Simulation summary

Calculations on tetragonal Li2Ag2Au2InAl (P-4m2, No. 115) with r2SCAN meta-GGA yield an absorptive part of the interband relative permittivity at 3 eV of 11 and an absorptive part of the interband relative permittivity at 5 eV of 3.7.
Calculations on tetragonal SrNbO2 (I4/mmm, No. 139) with r2SCAN meta-GGA yield an enthalpy of formation of -2.62 eV atom⁻¹.
Calculations on rhombohedral GaGeSe (R-3m, No. 166) with r²SCAN+rVV10 yield a theoretical minimum direct band gap of 0.659 eV.
With r2SCAN meta-GGA, we obtain for orthorhombic Na2S2O6·2H2O (Pnma, No. 62) a volume of 11.3 Å³ per atom.
With r2SCAN meta-GGA, we obtain for rhombohedral MgPb2Sn2Se5 (R3m, No. 160) a volume of 26.9 Å³ per atom.
With PET-OMAD-S (machine-learned potential), we obtain for tetragonal AuSn2In (I4/mmm, No. 139) (remark: doubtful: it relaxed to a cell whose proportions differ from the given one's by over 8%) a volume of 23.3 Å³ per atom.
Calculations on monoclinic NiCr2S4 (C2/m, No. 12) with HSE06 hybrid DFT (remark: doubtful) yield a magnetization M of 0.57 μB/atom.
Calculations on a N_{O} center in triclinic KLi4NbO5 (P-1, No. 2) (on the 2i (0.42, 0.71, 0.87) site) with r²SCAN with HSE06 band edges (remark: further charges may be stable) yield a N_unpaired (q = +3) of 0.00, a N_unpaired (q = +2) of 1, a N_unpaired (q = 0) of 1 and a N_unpaired (q = -1) of 0.00.
Calculations on orthorhombic NiCuGe (Amm2, No. 38) with DFT (PBEsol) yield a near-Fermi-level density of states (DOS, window half-width ≈ 0.2 eV) of 0.534 states/eV per atom, an arithmetic mean of the Voigt and Reuss shear moduli of 49.56 GPa, a Hill Young's modulus E_H of 132.9 GPa, a Poisson's ratio (Voigt–Reuss–Hill average) of 0.341, an isotropic aggregate V_P of 5.122 km/s and a S-wave velocity of the polycrystalline material of 2.514 km/s.
Calculations on glassy boron-nitrogen-hydrogen (59 at.% B, 14 at.% N and 27 at.% H, 2.428 g/cc) with r²SCAN+rVV10 (remark: a learned potential made the glass; the glass is under strong stress; the alloy has partly unmixed; this method failed its lab check; its conductivities tend to be low) yield a thermal conductivity (Allen-Feldman, 100 K) of 0.439 W/(m·K), a thermal conductivity (Allen-Feldman, 150 K) of 0.767 W/(m·K), a thermal conductivity (Allen-Feldman, 200 K) of 1.06 W/(m·K), a thermal conductivity (Allen-Feldman, 250 K) of 1.30 W/(m·K), a thermal conductivity (Allen-Feldman, 400 K) of 1.78 W/(m·K) and a thermal conductivity (Allen-Feldman, 500 K) of 1.95 W/(m·K).
Calculations on monoclinic Cr3Fe (P2/m, No. 10) with r2SCAN meta-GGA yield a Cr 3d orbital occupancy per atom of 5.1, a band center ε_3d − E_F of occupied Cr states of -2.74 eV, a Fe 3d orbital occupancy per atom of 6.8 and a band center ε_3d − E_F of occupied Fe states of -2.64 eV.
Calculations on tetragonal MgZn3Te4 (I-42m, No. 121) with r²SCAN+rVV10 yield a volume of 29.4 Å³ per atom.